Calculated properties

Compound & Space group & Method & Remark & K$_{0}$ [GPa] \\
\hline
Mn$_{4}$PdS$_{8}$ & C2/m & r2SCAN & - & 55 \\
LiFeRh4Ga6 & C2/m & r2SCAN & - & 161 \\
Fe3Co3Ni2 & Immm & r2SCAN & - & 200 \\
Mg2AsN3 & Cmc21 & r2SCAN & - & 141 \\
VRu3Si2 & P4/nmm & r2SCAN & - & 272 \\
Ti$_{3}$CoNi$_{2}$Ga$_{3}$ & P$\bar{6}$ & r2SCAN & - & 162 \\
SrZnSi & P$\bar{6}$m2 & MACE-MPA-0 (machine-learned potential) & - & 45 \\
Ba5B4TeO14 & P4/mnc & r2SCAN & - & 77 \\
La3Cu2AgIn3 & P-62m & r2SCAN & - & 63 \\
Li3 Pr1 S3 & #148 & r2SCAN & - & 45 \\
V$_{2}$MnRu$_{3}$ & P4/mmm & PET-OMat-S (machine-learned potential) & not the ground state & 196 \\
MgIr$_{3}$ & Imm2 & r2SCAN & - & 270 \\
C$_{16}$H$_{8}$Cl$_{3}$Cu$_{2}$N$_{4}$S$_{4}$Se$_{4}$ & P$\bar{1}$ & r2SCAN+rVV10 & - & 18 \\
In$_{4}$P$_{2}$NSb & P3m1 & PBEsol & - & 64 \\
Ba$_{2}$NiPdO$_{5}$ & Cmc2$_{1}$ & r2SCAN+U & - & 85 \\
CuAlGeS4 & I-4 & r2SCAN+rVV10 & - & 56 \\